Calculated properties

formula, space group, functional, result
GaAlIn₃BAs₆, "Cm, No. 8", DFT-r2SCAN, cell volume 570.1 Å³; number of formula units Z 2; volume per atom 23.76 Å³
Hf3ScN, Cmcm, HSE12, cell volume V 372.6 Å³; number of formula units Z 4
CuAl₂SCl₅, "Pmna, No. 53", DFT-r2SCAN, unit cell volume 994.7 Å³; number of formula units Z 4
KCuC2, C2/m, PET-MAD-S 1.6+D3(BJ) (machine-learned potential), cell volume V 174.5 Å³; number of atoms in the cell 8; volume per atom 21.81 Å³
WSi₅C₆, "C222, No. 21", DFT-r2SCAN, unit cell volume 262.1 Å³; number of atoms in the cell 24
CoCu₃, "P6̄m2, No. 187", MACE-MPA-0 (machine-learned potential), unit cell volume 46.73 Å³; number of formula units Z 1
Heusler LiAg₂In, -, DFT-r2SCAN, conventional cell volume 284.3 Å³; number of atoms in the cell 16; volume per atom 17.77 Å³
CsCuSe, "Cmcm, No. 63", DFT-r2SCAN, cell volume V (Z = 4) 416.8 Å³